Pnma GeSe(100) on R-3 CaPtF6(10-11)
functional: r²SCAN+rVV10 with HSE06 band edges
band offset VBM(GeSe) − VBM(CaPtF$_6$): 3.28 eV
band offset CBM(GeSe) − CBM(CaPtF$_6$): -0.03 eV

P63mc ZnO(11-20) on P42/nmc ZrO2(100), fit 2
functional: r²SCAN+rVV10 with HSE06 band edges
band offset VBM(ZnO) − VBM(ZrO$_2$): 1.05 eV
band offset CBM(ZnO) − CBM(ZrO$_2$): -2.12 eV

InSe (0001) [P-6m2]/cubic CaO (100) interface
functional: r²SCAN+rVV10 with HSE06 band edges
band offset VBM(InSe) − VBM(CaO): -0.17 eV
band offset CBM(InSe) − CBM(CaO): -4.38 eV

cubic BP (111)B/orthorhombic InGaN$_2$ (010) [wurtzite (10-10)] interface
functional: r²SCAN+rVV10 with HSE06 band edges
band offset VBM(BP) − VBM(InGaN$_2$): 0.695 eV
band offset CBM(BP) − CBM(InGaN$_2$): 1.05 eV

tetragonal HgCdTe$_2$ (001) [zincblende (100)]/stannite-type Cu$_2$CdSnTe$_4$ (001) interface
functional: r²SCAN+rVV10 with HSE06 band edges
band offset VBM(HgCdTe$_2$) − VBM(Cu$_2$CdSnTe$_4$): 0.14 eV
band offset CBM(HgCdTe$_2$) − CBM(Cu$_2$CdSnTe$_4$): 0.06 eV

tetragonal Zn$_3$P$_2$ (100)/hexagonal Si$_3$N$_4$ (10-10) interface
functional: r²SCAN+rVV10 with HSE06 band edges
band offset VBM(Zn$_3$P$_2$) − VBM(Si$_3$N$_4$): 1.43 eV
band offset CBM(Zn$_3$P$_2$) − CBM(Si$_3$N$_4$): -3.19 eV

tetragonal Ca$_2$ZnN$_2$ (001)/SiO$_2$ (001) [P4$_1$2$_1$2] interface
functional: r²SCAN+rVV10 with HSE06 band edges
band offset VBM(Ca$_2$ZnN$_2$) − VBM(SiO$_2$): 3.85 eV
band offset CBM(Ca$_2$ZnN$_2$) − CBM(SiO$_2$): -2.11 eV

Cmce BaSiN2(010) on P63mc GaN(11-20)
functional: r²SCAN+rVV10 with HSE06 band edges
band offset VBM(BaSiN$_2$) − VBM(GaN): 2.49 eV
band offset CBM(BaSiN$_2$) − CBM(GaN): 3.43 eV